Computed values

[DFT-r2SCAN] Fe₂NaK₃O₈ (space group No. 164): bulk modulus B_0 = 35 GPa
[r²SCAN+U] TlIn2NpBr6 (space group R3): average Bader charge of Tl = 0.72 e, average Bader charge of In = 0.75 e, average Bader charge of Np = 1.99 e, average Bader charge of Br = -0.70 e
[DFT-r2SCAN] SnCo₆Sc₁₂ (space group No. 204): net magnetization = 0.015 T, degree of spin polarisation at the Fermi energy = 15 %
[DFT-r2SCAN] CoFeSb₆ (space group No. 12): D(E_F) = 0.052 per eV per atom
[DFT-HSE06] RbBC (space group No. 194): calculated minimum direct energy gap = 1.125 eV
[rVV10] GeS (germanium monosulfide) (space group No. 156), two-dimensional crystal, 2 layers: energy of cleavage = 0.5 J/m^2
[SevenNet-l3i5 (machine-learned potential)] CuMgF₄ (space group No. 14): lowest ω_opt(Γ) (< 0 if imaginary) = 71.76 1/cm
[DFT-r2SCAN] Sn₃La₆O₂ (space group No. 139): resistivity ρ at 300 K = 85 μΩ cm
[r²SCAN+U] Sn₂Ni₂BaO₇ (space group No. 139), at 300 K: phonon frequency at which cumulative κ_lat reaches 50% of the total = 89 1/cm, phonon frequency at which cumulative κ_lat reaches 90% of the total = 249 1/cm
[DFT-r2SCAN] AlGaFe (space group No. 47): net magnetic moment μ = 0.0 μB per atom
[r²SCAN+U] MnCoBi₂O₆ (space group No. 15): principal EFG component V_zz at the Bi site = -32.2 ×10²¹ V/m², Bi-site field-gradient asymmetry parameter = 0.25, magnitude of C_Q(Bi) = 329 MHz, highest Bi NQR frequency = 54.5 MHz, principal EFG component V_zz at the Co site = 9.84 ×10²¹ V/m², Co-site field-gradient asymmetry parameter = 0.29
[DFT-r2SCAN] KGeON (space group Pca21), at 300 K: median MFP of heat-carrying phonons = 33 nm, median velocity of the phonons responsible for heat conduction = 3.0 km s⁻¹, median τ of heat-carrying phonons = 8.8 ps